First-principles data

TlFeB2O6 (space group R-3); DFT (PBEsol) (remark: not the ground state); net magnetic moment: 5.0 μB per formula unit
Co$_2$VGeSi$_2$ (space group P4/mmm); DFT-LDA; net magnetic moment: 0.00 μB per formula unit
Fe4HgPb (space group P-6m2); DFT (PBEsol) (remark: doubtful; another spin order may be lower); net magnetic moment: 9.83 μB per formula unit
KPuTeS (space group R3m); r2SCAN+rVV10; net magnetic moment: 5.0 μB per formula unit
UTa$_5$Ga$_4$ (space group P4/m); DFT (r2SCAN); net magnetic moment: 0.00 μB per formula unit
V$_2$Ru$_4$GaSi (space group P4$_2$/mmc); DFT (PBEsol); net magnetic moment: 0.17 μB per formula unit
Ba$_3$Mn$_2$WO$_9$ (space group P6$_3$/mmc); DFT (r2SCAN) (remark: another spin order may be lower); net magnetic moment: 8.00 μB per formula unit
MgAl$_2$SiO$_6$ (space group R$\bar{3}$); DFT (r2SCAN); net magnetic moment: 0.00 μB per formula unit